Computed values

BaSrFe4O8 (Imm2)
functional: r²SCAN+U
quadrupole coupling size (Sr): 35.2 MHz
highest NQR line (Sr): 5.61 MHz
field gradient Vzz (Fe): 2.39 ×10²¹ V/m²
field gradient's asymmetry (Fe): 0.97